DFT results

r²SCAN+U predicts that TiPbF₅ [C2/c, no. 15] has a principal component of the electric field gradient at the lead site of 2.26 ×10²¹ V/m², an asymmetry parameter of the electric field gradient at Pb of 0.61, a principal component of the electric field gradient at the titanium site of 3.30 ×10²¹ V/m², an asymmetry parameter of the electric field gradient at Ti of 0.62, a magnitude of the Ti quadrupole coupling constant of 19.7 MHz and a highest Ti NQR frequency of 4.05 MHz.